- Mg8B5N10I (Imma), magnesium vacancy, Wyckoff 8i, x = 0.2, y = 0.25, z = 0.03, growth conditions giving the defect its lowest formation energy: r2SCAN with HSE06 band edges formation energy with Fermi level at valence band top (charge +2) 4.83 eV, formation energy with Fermi level at valence band top (charge +1) 5.13 eV, formation energy with Fermi level at valence band top (charge -1) 6.61 eV, formation energy with Fermi level at valence band top (charge -2) 8.91 eV
- Rb4(O2)Br3 (C2/c): HSE06 sizes of the largest moments within atomic spheres (O) 0.31 μB
- RhBi2 (P-1): HSE06+SOC undoped Seebeck coefficient (third, 300 K) 31 μV/K, undoped Seebeck coefficient (third, 600 K) 44 μV/K, undoped Seebeck coefficient (third, 900 K) 39 μV/K
- Zr2OsPdSb2 (I-42d): r2SCAN mean Bader charge (Zr) 1.63 e, mean Bader charge (Os) -1.55 e, mean Bader charge (Pd) -1.20 e, mean Bader charge (Sb) -0.26 e